Simulation summary

1. PX-phase O<sub>3</sub>PbTi, Tl substitutional on Pb, at the chemical potential limit most favorable to the defect: r2SCAN with HSE06 band edges defect formation energy with E<sub>F</sub> halfway between the VBM and CBM 0.28 eV